## orthorhombic ZrBe in Cmcm, orthorhombic
r2SCAN results
elastic constant C44: 86.9 GPa
elastic constant C55: 102 GPa
elastic constant C66: 39.5 GPa

## monoclinic Pd₃Au₂In₂ in C2/m, monoclinic
r2SCAN results
distance between the nearest palladium and indium atoms: 2.77 Å
distance between the nearest gold and indium atoms: 2.81 Å

## monoclinic TiMn₂Pd₈ in C2/m, monoclinic
r2SCAN results
elastic constant C44: 84.7 GPa
elastic constant C55: 40.9 GPa
elastic constant C66: 89.8 GPa
elastic constant C15: -18.9 GPa
elastic constant C25: 6.2 GPa
elastic constant C35: 16.8 GPa

## orthorhombic FeH₂Cl₂ in Cccm, orthorhombic
r²SCAN+U+rVV10 shifted to the HSE06 gap results
long-wavelength index of refraction: 1.68
electronic part of the relative permittivity (ε_el): 2.82
n at 589 nm: 1.71
Δn (long-wavelength limit): 0.034
optical anisotropy Δn (589 nm): 0.038
Abbe number V_d: 32

## rhombohedral MgZn₂Cr₃O₈ in R3̄m, rhombohedral
r²SCAN+U results
fractional change in magnetic moment per fractional change in volume: 0.27
K: 189 GPa

## orthorhombic YRh₂P in Cmcm, orthorhombic
r2SCAN results
average volume per atom: 17.0 Å³ per atom

## tetragonal CrNi in P4/mmm, tetragonal
r2SCAN results
number of 3d electrons per chromium atom in filled states: 5.1
barycentre of the filled part of the Cr 3d band referenced to the Fermi energy: -2.09 eV
number of 3d electrons per nickel atom in filled states: 8.8
barycentre of the filled part of the Ni 3d band referenced to the Fermi energy: -2.17 eV

## triclinic In₂SeS₅ in P1, triclinic
rVV10 results
Voigt–Reuss–Hill shear modulus: 9.45 GPa
E_VRH: 24.79 GPa
maximum zone-centre phonon frequency ω_max of the modelled cell: 435.3 cm-1
ΔE_mix vs. P1 InSe₃ and P1 InS₃: -4.037 meV per atom
Poisson's ratio (Voigt–Reuss–Hill average): 0.312

## P4/nmm ZrS(001) on R-3m NaLuS2(10-14)
r²SCAN+rVV10 results
shortest interatomic distance across the interface: 2.88 Å
interfacial dipole: 0.127 eV

## cubic AuAl₅S₈ in F4̄3m, cubic
r2SCAN results
E above hull: 51 meV per atom
cohesive energy: 4.30 eV atom⁻¹
D_calc: 3.79 g cm⁻³
energy of formation including the spin-orbit interaction: -1.083 eV atom⁻¹

## monoclinic Ti₂Pt₃ in C2/m, monoclinic
r2SCAN results
D_calc: 14.72 g cm⁻³
average nearest-neighbor distance ⟨d_NN⟩: 2.680 Å
lattice parameter a: 8.745 Å
unit-cell parameter b: 3.894 Å
unit cell dimension c: 6.121 Å
lattice parameter β (conventional cell): 132.5 °

## orthorhombic Zr₃Ta in Cmcm, orthorhombic
r2SCAN results
ε_2 at 0.5 eV excluding the intraband (Drude) term: 110
ε_2 at 0.75 eV excluding the intraband (Drude) term: 71
ε_2 at 1 eV excluding the intraband (Drude) term: 52
ε_2 at 1.25 eV excluding the intraband (Drude) term: 37
ε_2 at 1.5 eV excluding the intraband (Drude) term: 29
ε_2 at 2 eV excluding the intraband (Drude) term: 17